DFT results

Pd3Sn2S2 (space group R-3m, No. 166); SG4; unit cell volume (hexagonal axes, Z = 3) 390.8 Å³
H2CdSiO4 (space group Pm, No. 6); DFT (PBEsol); unit cell volume 65.67 Å³; number of atoms in the cell 8; volume per atom 8.209 Å³